First-principles data

According to SevenNet-0+D3(BJ) (machine-learned potential), Sr2Ca2Cd2As2SbP (Cm) has a bulk modulus of 46 GPa.
According to HSE06 hybrid DFT, a silicon–boron defect pair (Si<sub>N</sub>–B<sub>Si</sub>) in beta-Si<sub>3</sub>N<sub>4</sub> (remark: B_Si–Si_N(0) can rearrange into a lower defect; B_Si–Si_N can rearrange into a lower defect) has a transition level above valence band (+1/0) of 1.69 eV and a transition level below conduction band (+1/0) of 4.09 eV.
At the r²SCAN+U level, MgV<sub>6</sub>O<sub>15</sub> (Cm, No. 8) shows a mean Bader charge (Mg) of 1.78 e, a mean Bader charge (V) of 2.28 e and a mean Bader charge (O) of -1.03 e.
According to r²SCAN with HSE06 band edges, holmium at the calcium position in ordered Ba<sub>1.5</sub>Ca<sub>0.5</sub>Si (Ibam, No. 72) (in the growth that favours it most) (remark: further charges may be stable) has a formation energy with Fermi level at valence band top (charge +1) of -0.27 eV and a formation energy with Fermi level at valence band top (charge 0) of 0.07 eV.
At the r2SCAN meta-GGA level, a dilute Te solute in hexagonal MnPtGa (P63/mmc) (remark: it replaces Ga) shows a heat of solution at saturation of 2.18 eV and a change of volume of 11.5 Å³ per solute atom.
According to r2SCAN meta-GGA, the (110) surface of Pt3In3Sn4 (Im-3m) has a surface energy of 0.59 J/m².
According to r²SCAN+rVV10, C<sub>17</sub>H<sub>11</sub>ClO<sub>2</sub> (P2<sub>1</sub>, No. 4) has an electron mass (along b) of 2.4 m_e and an electron mass (along a) of 9.3 m_e.
According to HSE06 hybrid DFT, Li on Mg's site next to Li on Mg's site in MgO (Fm-3m) (remark: shallow levels aren't counted) has a highest stable charge of 0 e and a lowest stable charge of -2 e.
At the r2SCAN meta-GGA level, ZrTi<sub>4</sub>N (C2/c, No. 15) shows an elastic constant (C44) of 86.8 GPa, an elastic constant (C55) of 75.6 GPa, an elastic constant (C66) of 53.8 GPa, an elastic constant (C15) of -2.4 GPa, an elastic constant (C25) of 8.3 GPa and an elastic constant (C35) of -16.3 GPa.
At the r2SCAN meta-GGA level, CaAg6F12 (P1) shows a mean phonon frequency of 194 cm-1, a Debye temperature of the mean phonon frequency of 373 K, a widest phonon gap of 27 cm-1, a zero point energy of 36.2 meV/atom and an isochoric specific heat at 298 K of 0.470 J/(g K).
At the r²SCAN+U level, CoMnTeO6 (P42nm) shows a mean spins with what they induce (Co) of 3 μB and a mean spins with what they induce (Mn) of 3 μB.
According to r²SCAN with HSE06 band edges, fluorine at the oxygen position in BaSr<sub>2</sub>O<sub>3</sub> (Immm, No. 71) (site 2d at 0.5 0 0.5, in the growth that favours it most) (remark: further charges may be stable) has a formation energy with Fermi level at valence band top (charge +1) of -2.91 eV and a formation energy with Fermi level at valence band top (charge 0) of 1.01 eV.
According to HSE06 hybrid DFT, Na<sub>2</sub>MgPaS<sub>4</sub> (P2/m, No. 10) has a calculated band gap of 1.53 eV.
At the vdW-DF2 level, an atomically thin sheet of TaSe<sub>2</sub> (R-3m, No. 166) (2 layers) shows a cleavage energy of 0.29 J/m².
According to r2SCAN meta-GGA, BaInCr<sub>2</sub>O<sub>8</sub> (P-3, No. 147) has a Curie temperature of 69 K, a mean field temperature of 92 K, a Curie Weiss temperature of 92 K and a magnon bandwidth of 151 meV.
According to HSE06 hybrid DFT, Fe2CoAl2Ga2 (Fmmm) (-4.5% biaxial strain in the (001) plane, other dimensions held) has a density of states within about 0.2 eV of the Fermi level of 0.164 states/eV per atom.
At the HSE06 hybrid DFT level, selenium at the oxygen position in glassy ZrO<sub>2</sub> (mean over sites) (remark: this method missed its lab check; a learned potential made the glass) shows a vertical level above valence band (charge 0 to +1) of 0.80 eV and a vertical level below conduction band (charge 0 to +1) of 4.41 eV.
At the PET-MAD-S 1.6 (machine-learned potential) level, PtSbS (P2<sub>1</sub>3, No. 198) shows a volume of 20.5 Å³ per atom.
According to r²SCAN+U shifted to the HSE06 gap, Ba<sub>3</sub>Cr<sub>2</sub>O<sub>6</sub> (R-3c, No. 167) has an onset of direct absorption at 1 per μm of 4.05 eV, a calculated onset above band gap of 0.05 eV, an onset of direct absorption at 10 per μm of 4.96 eV, a direct absorption at 589 nm of 0.00 per μm and an efficiency of an ideal solar cell 0.5 μm thick by direct absorption of 0.0 %.
At the r²SCAN+rVV10 with HSE06 band edges level, InP(110) [F-43m] contacted by Nb<sub>3</sub>B<sub>4</sub>(001) [Immm] (remark: this method failed a lab check: a barrier's change between two metals on one substrate) shows an electron barrier of 0.59 eV and a hole barrier of 0.79 eV.
At the r2SCAN meta-GGA level, Cu<sub>15</sub>O<sub>12</sub>(AsO<sub>4</sub>)<sub>2</sub> (P-1, No. 2) shows an energy of formation of -0.85 eV per atom.
According to r²SCAN+U, Cr<sub>4</sub>Ti<sub>5</sub>Si<sub>3</sub>O<sub>20</sub> (C2, No. 5) has a largest altermagnetic splitting of 0.42 eV, a mean altermagnetic splitting of 0.152 eV and a lead of the best altermagnetic order over the best other of 2.4 meV per magnetic atom.
At the HSE06 + spin-orbit coupling level, holes in YInS3 (P21/m) shows a Seebeck coefficient at 900 K (doping 1e+18 per cm³) of 755 μV/K, a Seebeck coefficient at 900 K (doping 1e+19 per cm³) of 557 μV/K, a Seebeck coefficient at 900 K (doping 1e+20 per cm³) of 361 μV/K and a Seebeck coefficient at 900 K (doping 1e+21 per cm³) of 179 μV/K.
At the r2SCAN meta-GGA level, Y2RuGa3 (R-3m) shows an energy of formation of -0.64 eV per atom.